DFT results

Crystal & Space group & Method & Result \\
\hline
KAuGeS3 & P2_1/c & r2SCAN+rVV10 & unit cell volume (Z = 8) 1190 Å³ \\
BaSrZnMoO6 & F-43m & r2SCAN & cell volume V 516.4 Å³; number of atoms in the cell 40 \\
Pt5Au & P4/mmm & r2SCAN & cell volume V 93.85 Å³; number of formula units Z 1 \\
SrCuZnAs2 & C2 & PBEsol & cell volume V 593.4 Å³; number of formula units Z 6 \\